compound; space group; method; result
C3H2AgN3O2; P21/c; HSE06 hybrid DFT; theoretical monolayer energy gap 2.88 eV
C7H7BF3KO; Pca21; HSE06 hybrid DFT; theoretical monolayer energy gap 5.00 eV
C2H12ClNNa2O8P2; P21/m; HSE06 hybrid DFT; theoretical monolayer energy gap 5.82 eV
triclinic Pb4La2O7; P-1; HSE06 hybrid DFT; theoretical monolayer energy gap 3.56 eV
orthorhombic InCl (indium(I) chloride); Cmcm; HSE06 hybrid DFT; theoretical monolayer energy gap 3.63 eV
TaS2; C2/m; r²SCAN+rVV10; theoretical monolayer energy gap 0.00 eV
VSiTe3; P-1; HSE06 hybrid DFT; theoretical monolayer energy gap 0.91 eV
trigonal Sn2Sb2Te4S; P-3m1; r²SCAN+rVV10; "theoretical monolayer energy gap 0.57 eV; theoretical minimum direct band gap of the monolayer 0.60 eV; theoretical SOC-included band gap Eg of the monolayer 0.36 eV"